DFT results

r2SCAN meta-GGA gives TaAs2 (C2/m) a Cv (T = 50 K) of 15.3 J/(mol K), a Cv (T = 100 K) of 44.1 J/(mol K), a Cv (T = 200 K) of 64.5 J/(mol K), a Cv (T = 298 K) of 69.9 J/(mol K), a Cv (T = 600 K) of 73.5 J/(mol K) and a Cv (T = 1000 K) of 74.4 J/(mol K).

r2SCAN+U predicts that monoclinic MnTiO4 (No. 14) has a Cv (T = 50 K) of 6.6 J/(mol K), a Cv (T = 100 K) of 31.2 J/(mol K), a Cv (T = 200 K) of 79.2 J/(mol K), a Cv (T = 298 K) of 107.4 J/(mol K), a Cv (T = 600 K) of 136.8 J/(mol K) and a Cv (T = 1000 K) of 144.6 J/(mol K).